First-principles data

When Sr2PdAu3Al4 (P-4m2) is calculated with PBEsol + SOC, the plasma frequency along the a axis is 5.0 eV and the ħω_p,c is 3.0 eV.
We ran r²SCAN with HSE06 band edges on Co_Mg in orthorhombic MgSn2O3 (Pnma) (Δμ at the growth limit of lowest defect ΔH_f) and found that its formation energy ΔE_f with the Fermi level at the center of the bandgap is 0.57 eV.
When Cu_Ru in hcp Ru (doped with 6.25% copper and biaxially strained by +1.6% in the (0001) plane) is calculated with DFT (PBEsol), the mean density of states in a window of roughly ±0.4 eV centred on E_F is 0.932 states/eV per atom.
We ran r²SCAN+U on rhombohedral MnCr2TiO6 (R3) and found that its shear modulus is 92.7 GPa, its elastic modulus is 242 GPa, its Poisson's ratio (μ) is 0.31, its volumetric mass density is 4.91 g/cm³, its bulk modulus −V(∂P/∂V) is 207 GPa and its universal elastic anisotropy index is 0.03.
We ran r²SCAN+U on monoclinic CoTiV4O12 (C2) and found that its hole effective density of states (Nv) at room temperature is 5e+20 per cm³, its valence-band separation E_v1 − E_v2 within the VBM spin channel is 0.00 eV and its energy distance to the opposite-spin VBM is 1.13 eV.
We ran HSE06 hybrid DFT on N_S in orthorhombic CaGa2S4 (Fddd) (32h position, fractional coordinates 0.0, 0.34, 0.5) and found that its (0/-) acceptor level above the valence band is 0.92 eV and its (0/-) acceptor level below the conduction band is 3.03 eV.
We ran r2SCAN meta-GGA on monoclinic Ca5MgTe5S (Cm) ((100) in-plane biaxial strain of +1.5%) (remark: doubtful) and found that its average electron effective mass is 0.40 mₑ.
We ran r²SCAN+rVV10 on cubic La2O3(110) with a tetragonal InGaP2(112) [zincblende (110)] overlayer and found that its W_sep is 1.38 J m⁻², its minimum interfacial distance is 1.90 Å and its interface dipole potential is 2.96 eV.
We ran r2SCAN meta-GGA on orthorhombic ErCoGa (Pnma) and found that its shear modulus is 48.3 GPa, its elastic modulus is 122 GPa, its Poisson's ratio (μ) is 0.26, its volumetric mass density is 9.35 g/cm³, its bulk modulus −V(∂P/∂V) is 84.3 GPa and its universal elastic anisotropy index is 0.25.
We ran r²SCAN+rVV10 on cubic ZnS(110) with an orthorhombic GdScO3(100) overlayer and found that its W_sep is 1.23 J m⁻², its minimum interfacial distance is 1.98 Å and its interface dipole potential is -1.27 eV.
When the (112) surface of LiMg3Ga3 (C2/m) is calculated with r2SCAN meta-GGA, the surface energy γ is 0.67 J m⁻².
When Fe_Ga-Be_Ga in β-Ga2O3 (C2/m) is calculated with HSE06 hybrid DFT, the complex binding energy (positive = bound) for Be_Ga[0] + Fe_Ga[+] -> (Be_Ga-Fe_Ga)[+] is 0.37 eV, the complex binding energy (positive = bound) for Be_Ga[0] + Fe_Ga[0] -> (Be_Ga-Fe_Ga)[0] is 0.17 eV, the complex binding energy (positive = bound) for Be_Ga[-] + Fe_Ga[0] -> (Be_Ga-Fe_Ga)[-] is 0.06 eV and the complex binding energy (positive = bound) for Be_Ga[-] + Fe_Ga[-] -> (Be_Ga-Fe_Ga)[2-] is -0.30 eV.